First-principles data

Q: What does r2SCAN+U+rVV10 give for KPbFe2I8 in P1?
A: The E_hull is 80 meV per atom, the theoretical density is 4.53 g/cc and the DFT+SOC formation energy is -0.576 eV per atom.

Task: estimate the r2SCAN result for Y2Pd3PtGe4 in P-4m2.
Answer: reflectivity at 450 nm 41 %, reflectivity at 550 nm 47 %, reflectivity at 633 nm 63 % and reflectivity at 650 nm 62 %

Task: estimate the r2SCAN+rVV10 result for 2H-TaS2 in P63/mmc.
Answer: pressure derivative of the band gap -16.9 meV/GPa, theoretical slope of Eg versus the natural logarithm of volume 0.62 eV, theoretical aV (lowest direct gap) 0.23 eV, log-log slope of magnetic moment versus volume 0.68 and inverse volume compressibility 36.5 GPa

Task: estimate the r2SCAN result for BeB2 in P6/mmm.
Answer: volume per atom 7 Å³ per atom

Task: estimate the r2SCAN+rVV10 with HSE06 band edges result for cubic BaO(100) grown on cubic CsPbCl3(100).
Answer: VBO (BaO − CsPbCl3) -1.57 eV and CBO (BaO − CsPbCl3) 0.104 eV

Task: estimate the r2SCAN result for the La6Ir2O (001) surface in P21/c (top layer a half-occupied layer of O, then 2 La).
Answer: surface energy γ 0.8 J/m²

Task: estimate the PBEsol result for ordered ZnS0.25Se0.25Te0.5 in Cm (-3% strain applied along the [010] axis).
Answer: min. optical phonon freq. at Γ (imag. as negative) 44.65 cm-1

Task: estimate the r2SCAN result for Sr2Pd3Zn2 in C2/m.
Answer: partial DOS of Sr 4d states at EF per eV and Sr atom 0.51, partial DOS of Pd 4d states at EF per eV and Pd atom 0.16 and partial DOS of Zn 3d states at EF per eV and Zn atom 0.009

Task: estimate the the study of a defect (r2SCAN, against HSE06's band edges) result for interstitial aluminum in diamond-cubic germanium.
Answer: defect formation energy E_f (EF at midgap, most favorable chemical potentials) 3.16 eV and interstitial E_f at EF = Eg/2 (elemental chemical potential) 3.16 eV

Task: estimate the r2SCAN result for Na3Y2AcS6 in C2/m.
Answer: effective hole mass along the ab-plane normal 0.91 m_e, a-axis hole mass mh,a 2.5 m_e and hole mass along the b-axis 2.6 m_e

Q: What does r2SCAN give for Mn3Al22C14 in P2/c (remark: the magnetic order is undecided)?
A: The net spin moment is 0.2 μB/atom.

Q: What does HSE06 give for Zr2Zn2Sn in Cmmm?
A: The min. optical phonon freq. at Γ (imag. as negative) is 90.19 cm-1.